Calculated properties

Crystal; Symmetry; Functional; Remark; Magnetic moment [μB/formula unit]
LiSO3F; C2/m; r2SCAN+rVV10; -; 0.00
HfTaTi2O8; C2/m; LAK; another spin order may be lower; 1.00
Eu3FeO; Pm-3m; WC; another spin order may be lower; 22.32
LuIn7Al24P32; P-43m; r2SCANh; -; 0.00
YMnNiGe2; F222; r2SCAN; another spin order may be lower; 4.11
Ca2NI; P6_3/mmc; r2SCANh; -; 0.00
Cu2In2O5; Pna2_1; r2SCAN+U; -; 0.00
ZrCoNi6; P4/mmm; PBEsol; another spin order may be lower; 3.46
Na2CoGaO4; R-3m; HSE06; -; 0.00
Y3BiSe6; P2_1/m; r2SCAN+D4; -; 0.00
Li3CeTh2Se6; C2/m; r2SCAN; -; 0.00
Hf3Pd6In; P4/mmm; r2SCAN; -; 0.00
Sr3Fe2O5Br2; I4/mmm; PBE; other calculations of this phase find no net moment; 8.31
Cs2AuMnCl6; P-3m1; LAK; another spin order may be lower; 4.01
Sc3FeSe6; R-3; PBEsol+SOC; another spin order may be lower; 3.86
NiAl2ZrN4; Pc; r2SCAN; the magnetic order is undecided; 0.4
Ni6IrZn3Ga2; Pmmm; r2SCAN; -; 0.00
ZnBe3Te4; P-43m; r2SCAN; -; 0.00
ScRhPt2; P4/mmm; r2SCAN; -; 0.00
Ba2Zn2Be2Mn2As2Te5; I-4m2; r2SCAN+rVV10; -; 0.00
LiTl2MoF6; Fm-3m; r2SCAN+U; the magnetic order is undecided; 3.0
EuIn2SiGe; I4mm; PBEsol; another spin order may be lower; 6.90
Mn8Fe3N8; C2/m; r2SCAN; -; 0.00
MnPTe3; C2; rev-vdW-DF2; -; 0.07
YSc3Cu2; P4/mmm; r2SCAN; -; 0.55
CsLiSn2; R-3m; r2SCAN; -; 0.00
Li2HfTiRhIrGeSi; R3m; r2SCANh; -; 0.00
TaTi2O6; P4_2/mnm; PBEsol; -; 0.81
YCdTiO4F; Pnma; r2SCAN; -; 0.00
NaHfON; R3m; r2SCAN; -; 0.00
MgHgCd2Te4; C2; r2SCAN+rVV10; -; 0.00
NdAuTe; P4/nmm; r2SCAN+rVV10; 4f moments left out; 0.00